Computed values

Calculations on GeNb2O6 (C2/c) with HSE06, on the structure from r²SCAN yield an electronic permittivity in HSE06 of 5.51.